Zn2Li2RbCsO4 (C222), +2% uniaxial strain along [001] by r2SCAN meta-GGA => a 4.971 Å, cell length b 11.69 Å, unit-cell parameter c 5.089 Å, density 4.794 g/cc, average nearest-neighbor distance ⟨dNN⟩ 2.236 Å, min. Cs–1NN distance 3.202 Å
Cd4SSe2Te (Amm2), at 2 GPa by HSE06 hybrid DFT => a 4.317 Å, cell length b 8.651 Å, unit-cell parameter c 12.22 Å, density 5.582 g/cc, average nearest-neighbor distance ⟨dNN⟩ 2.599 Å, min. Se–1NN distance 2.606 Å
pyrite-type MnTe2 by rev-vdW-DF2 => a 6.528 Å; vs expt.: a = 6.95 Å (C2 (pyrite type), diffraction)
InO3H3 (R-3) by vdW-DF3-opt2 => a 11.320 Å, unit-cell parameter c 6.857 Å
Sn3Ni7 (C2/m) by DFT (PBEsol) => a 13.61 Å, cell length b 3.763 Å, unit-cell parameter c 5.245 Å, density 9.764 g/cc, average nearest-neighbor distance ⟨dNN⟩ 2.557 Å, interaxial angle β in the conventional cell 103.9 °
Cu3PSe4 (I-42m), substitutional As on the P site, 1 in 4 by r2SCAN meta-GGA => a 5.520 Å, unit-cell parameter c 10.87 Å, mean distance between the dopant and its 4 nearest neighbours 2.421 Å, relative change in mean atomic volume 1.222 %
D024 Pd3Hf (P63/mmc) by r2SCAN+D4 => a 5.609 Å, unit-cell parameter c 9.208 Å; vs expt.: a = 5.606, c = 9.211 Å (TiNi3 type)
In2Zn2CdO6 (R3m), at 2.5 GPa by HSE06 hybrid DFT => a 3.430 Å, unit-cell parameter c 42.88 Å, density 6.486 g/cc, average nearest-neighbor distance ⟨dNN⟩ 2.032 Å, min. O–1NN distance 1.931 Å, longest O–X distance (X = first-shell neighbor) 2.175 Å